Within N12, NdIrP (I41md) is found to have a conventional cell volume (12 atoms) of 229.1 Å³. AgGaO2 (I-42d) was studied in MACE-MPA-0 (machine-learned potential), where its cell volume V (16 atoms) equals 227.6 Å³. Rb2WCl6 (Fm-3m) was studied in PET-OMat-S (machine-learned potential), where its unit cell volume (36 atoms) equals 1084 Å³. Within SevenNet-l3i5+D3(BJ) (machine-learned potential), Al3Ba3Ge2O14Sb (P321) is found to have a cell volume of 330.9 Å³, a number of atoms in the cell of 23 and a volume per atom of 14.39 Å³. Within r²SCAN, BaNbS3 (Pma2) is found to have a unit cell volume of 495.4 Å³ and a number of formula units Z of 4. Within PBEsol, Ge7S3SeTe3 (R3m) is found to have a unit cell volume (hexagonal axes) of 942.3 Å³, a number of atoms in the cell of 42 and a volume per atom of 22.43 Å³. MgPb2Te4Zn (P3m1) was studied in PBEsol, where its unit cell volume equals 295.7 Å³, its number of formula units Z equals 1 and its volume per atom equals 36.96 Å³. Within r²SCAN, HfCrSi2C4 (P3m1) is found to have a cell volume (8 atoms) of 95.38 Å³ and a volume per atom of 11.92 Å³. ordered Ga0.5Al0.5Sb (R3m) was studied in LDA, where its cell volume (hexagonal axes, 12 atoms) equals 339.9 Å³ and its volume per atom equals 28.33 Å³. löllingite-type As2Ru was studied in RPBE, where its volume of the conventional unit cell equals 104.8 Å³ and its number of atoms in the cell equals 6. B6O12U (P-1) was studied in r²SCAN, where its unit cell volume (38 atoms) equals 476.1 Å³. Within MACE-MPA-0 (machine-learned potential), Ge4Li9 (P6_3/mmc) is found to have a unit cell volume of 412.3 Å³ and a number of formula units Z of 2. α-Hg2MoO4 was studied in r2SCAN+D4, where its unit cell volume (Z = 4) equals 453.0 Å³. CuRh2Zr3 (P4/mmm) was studied in PBEsol, where its unit-cell volume (6 atoms) equals 102.6 Å³ and its volume per atom equals 17.11 Å³. Within PBEsol, Mn2NiPdPt2 (P4mm) is found to have a unit cell volume of 82.20 Å³ and a number of formula units Z of 1. Co3Cu (I4/mmm) was studied in HSE06, where its cell volume V equals 95.18 Å³ and its number of formula units Z equals 2.